Calculated properties

Calculations on CsKAg2Cl4 (I-4, tetragonal) with r2SCAN+rVV10 yield a volume of the unit cell of 458.7 Å³ and a number of formula units Z of 2.
With DFT-PBEsol, we obtain for Mg2ZnAl2 (P2/m) a unit cell volume of 90.79 Å³ and a number of atoms in the cell of 5.
With DFT (r2SCAN), we obtain for cesium monouranate (I4/mmm, tetragonal) a unit cell volume of 290.2 Å³, a number of atoms in the cell of 14 and a volume per atom of 20.73 Å³.
Calculations on Ta2Nb3N5 (P-6m2, hexagonal) with PET-OMat-S (machine-learned potential) yield a cell volume V of 110.4 Å³ and a number of formula units Z of 1.
With SevenNet-l3i5 (machine-learned potential), we obtain for Mg4ZnSe5 (R3m, rhombohedral) a unit cell volume (hexagonal axes) of 790.7 Å³ and a number of formula units Z of 3.
Calculations on TaRuN2 (Pmm2, orthorhombic) with DFT-PBEsol yield a volume of the conventional unit cell (4 atoms) of 42.51 Å³.
Calculations on B2 TaMo with DFT-PBEsol yield a cell volume of 32.67 Å³ and a number of formula units Z of 1.
Calculations on SnSi2Ge3 (I-4m2, tetragonal) with GFN1-xTB (tight binding) yield a volume of the conventional unit cell (Z = 2) of 294.4 Å³.